Simulation summary

strained cells' levels (r2SCAN, without spin-orbit coupling) gives PtS2 (space group P-3m1) (temperature: 600, bands: hse06, carriers: holes, doping: 19) a deformation potential constant for holes of 4.4 eV.